r2SCAN gives K2CeO3 (C2/m) a ΔH_f of -2.64 eV per atom.
r2SCAN predicts that Ca3Si9B36C (R3m, #160) has a ΔH_f of -0.27 eV per atom.
r2SCAN predicts that Ba5Ga2Al3Sn (P-6m2) (remark: doubtful) has a density of states within about 0.4 eV of the Fermi energy of 0.348 states/eV per atom.
r2SCAN predicts that RuTa3Hf2 (P63/mmc, #194) has a bandwidth of hyperbolic dispersion of 0.00 eV and an average imaginary part of the interband relative permittivity (800–2500 nm) of 50.
LDA predicts that Pt3TeSSe4 (P3m1, #156) (+2% biaxial strain in the (0001) plane, other dimensions held) has a density of states within about 0.2 eV of the Fermi energy of 0.293 states/eV per atom.
HSE06 gives Se(O) in melt-quenched amorphous La40O60 (mean over sites) (remark: this method failed its lab check; a learned potential made the glass; the carrier often lies away from the defect) a trap level E_t − E_v (0/-1) of 4.14 eV and a trap depth E_c − E_t (0/-1) of 0.56 eV.
r2SCAN gives InRuMg2 (Immm, #71) a mean Bader basin volume V_Bader of Mg of 6.5 Å^3, a mean Bader basin volume V_Bader of Ru of 34.1 Å^3 and a mean Bader basin volume V_Bader of In of 24.1 Å^3.
r2SCAN predicts that Ge4SSeTe2 (R3m, #160) (-1.5% biaxial strain in the (0001) plane) has a perpendicular strain ε_⊥ along the (0001) normal of 2.560 %.
OFR2 gives Al(Si) in HfCo2Si2 (I4/mmm, #139) (1 in 10) (remark: doubtful: it includes the strain energy of another functional's geometry) a substitutional energy of 1.10 eV.
the study of a defect (r2SCAN, against HSE06's band edges) gives Ag(Cd) in ZnCdSi2P4 (I-4, #82) a mid-gap defect formation energy in the most favourable chemical-potential limit of 0.26 eV.
r2SCAN gives La2MgGa4Al3 (P-4m2) an average imaginary part of the interband relative permittivity (800–2500 nm) of 41.
PET-OMAD-S+D3(BJ) (machine-learned potential) predicts that AlTlCs2Cl6 (Fm-3m, #225) has a B_0 of 27 GPa.